Crystal & Space group & Theory & Remark & Total magnetic moment per formula unit [μB] \\
\hline
PdPt2Te4 & R-3m, No. 166 & r2SCAN+rVV10 & - & 0.00 \\
PtPdNi2 & Pmmm, No. 47 & LDA & - & 1.90 \\
Na2SeO4 & Fd-3m, No. 227 & r²SCAN & - & 0.00 \\
RuAgF6 & R-3, No. 148 & HSE & other calculations of this phase find no net moment & 3.00 \\
TlBa2CuHgO5 & I4mm, No. 107 & r²SCAN & - & 0.00 \\
BaAuAlSi2 & Imm2, No. 44 & r²SCAN & - & 0.00 \\
Rb2ZnU3S8 & R3m & r2SCAN+rVV10 & - & 6.00 \\
NdCdSn & Pnma, No. 62 & r²SCAN & 4f moments left out & 0.00 \\